{"formula": "InGd3O6", "sg": "R-3, no. 148", "xc": "derived from displacements and Berry phases for the dielectric response (r2SCAN)", "lowest polar phonon frequency [cm-1]": 186}